Task: estimate the r2SCAN+rVV10 with HSE06 band edges result for a Li interstitial defect (Li_i) in rock-salt barium selenide (Fm-3m) (in the growth that favours it most).
Answer: formation energy ΔE_f with the Fermi level at the center of the bandgap -0.58 eV

Q: What does r2SCAN+rVV10 with HSE06 band edges give for N on Te's site in AgIn2SbTe2 (Cmc21) (in the growth that favours it most)?
A: The formation energy ΔE_f with the Fermi level at the center of the bandgap is 2.30 eV.

Task: estimate the r2SCAN with HSE06 band edges result for an O monovacancy (VO) in monoclinic Hg2SrO2Cl2 (P21/c) (site 4e at 0.15 0.68 0.73, in equilibrium with the phases into which the crystal would decompose) (remark: further charges may be stable).
Answer: formation energy ΔE_f with the Fermi level at the center of the bandgap 0.70 eV

Q: What does r2SCAN+rVV10 with HSE06 band edges give for antisite Bi on the Sb sublattice (BiSb) in rhombohedral BiSbTe3 (R3m) (in the growth that favours it most)?
A: The formation energy ΔE_f with the Fermi level at the center of the bandgap is -0.02 eV.

Task: estimate the r2SCAN with HSE06 band edges result for P substituting for S (PS) in rock-salt magnesium sulfide (Fm-3m) (in the growth that favours it most).
Answer: formation energy ΔE_f with the Fermi level at the center of the bandgap 0.96 eV

Q: What does r2SCAN with HSE06 band edges give for a H interstitial defect (H_i) in cubic Li3AlN2 (lithium aluminum nitride) (Ia-3) (in the growth that favours it most) (remark: further charges may be stable)?
A: The formation energy ΔE_f with the Fermi level at the center of the bandgap is 1.45 eV.

Task: estimate the r2SCAN with HSE06 band edges result for interstitial H in YCuOSe (P4/nmm) (in the growth that favours it most).
Answer: formation energy ΔE_f with the Fermi level at the center of the bandgap 2.14 eV

Q: What does r2SCAN with HSE06 band edges give for Ba substituting for Sr (BaSr) in beta-strontium imide (in the growth that favours it most)?
A: The formation energy ΔE_f with the Fermi level at the center of the bandgap is 0.41 eV.